Computed values

Calculations on tetragonal SnHfO₄ (space group I4₁/a) with r2SCAN yield a zz component of the O electric-field-gradient tensor in its principal axis system of 6.13 ×10²¹ V/m², an EFG asymmetry (O) of 0.36, an O NQCC (absolute value) of 3.80 MHz and a max. NQR freq. (O) of 1.11 MHz.